Computed values

## MnP-type molybdenum monoarsenide, (101) surface
r²SCAN results
remark: on (101), nearest to Mo
barrier to splitting gaseous H2 in r2SCAN: 0.02 eV